According to DFT-PBEsol, AgMo$_{3}$ in #123 has a wavenumber of the lowest-lying optical phonon at the Brillouin zone centre (negative if imaginary) of 146.4 cm⁻¹.

At the DFT (LDA) level, Pd$_{2}$ZrSi$_{2}$ in #139 shows a wavenumber of the lowest-lying optical phonon at the Brillouin zone centre (negative if imaginary) of 74.99 cm⁻¹.

According to DFT-PBEsol, cristobalite-type boron arsenate (+1.5% equibiaxial strain in (110)) has a wavenumber of the lowest-lying optical phonon at the Brillouin zone centre (negative if imaginary) of 192.4 cm⁻¹, an average electronic part of the relative permittivity of 3.069 and a long-wavelength index of refraction (isotropic average) of 1.752. When unstrained BAsO4 (tetragonal, I-4) is measured, the refractive index is 1.68 (at 589 nm).

According to DFT-PBEsol, carbon (C) in #227 (-1.6% equibiaxial strain in (001)) has a wavenumber of the lowest-lying optical phonon at the Brillouin zone centre (negative if imaginary) of 1339 cm⁻¹, an average lattice thermal conductivity at 300 K of 2701 W m⁻¹ K⁻¹, a lattice thermal conductivity κ$_{⊥}$ (normal to c) at 300 K of 2683 W m⁻¹ K⁻¹, a lattice thermal conductivity parallel to c (300 K) of 2737 W m⁻¹ K⁻¹ and a directionally averaged lattice thermal conductivity at 300 K without isotope scattering of 3656 W m⁻¹ K⁻¹. In the lab, unstrained C (diamond, Fd-3m) shows a thermal conductivity of 2000 W/(m K) and a thermal conductivity of 2000 W/(m K) (type I).